First-principles data

Compound	Symmetry	Case	Functional	Result
Ra2CeReO6	Fm-3m	-	DFT-r2SCAN	mean spins with what they induce (Re) 2.96 μB
CsTlCu2Cl4	I222	(100) surface, 11.1 Å film	r2SCAN+D3(BJ)-ATM	surface electron affinity 2.35 eV
K3PS4	Pnma	-	r2SCAN+rVV10	mean electron mass 2.30 electron masses
C14H24AuKN2O6S2	P-1	-	r2SCAN+rVV10	gap slope with pressure 23.3 meV/GPa; computed gap slope with log volume -0.28 eV; computed least direct gap slope with log volume -0.46 eV; hydrostatic bulk modulus 12.1 GPa
LaGa3	C2/m	-	DFT-r2SCAN	elastic constant (C44) 63.4 GPa; elastic constant (C55) 52.1 GPa; elastic constant (C66) 46.9 GPa; elastic constant (C15) 23.6 GPa; elastic constant (C25) -9.1 GPa; elastic constant (C35) 4.5 GPa
Cu2HgSnTe4	I-42m	Li_Hg defect, in the growth limit that most favours this defect	r2SCAN+rVV10 with HSE06 band edges	formation energy with Fermi level at valence band top (charge 0) 0.39 eV; formation energy with Fermi level at valence band top (charge -1) 0.41 eV
In2NCl2	C2/m	-	r2SCAN+rVV10	volume 27.2 Å³ per atom
AcGaS3	C2/m	-	DFT-r2SCAN	r2SCAN gap without the coupling 2.26 eV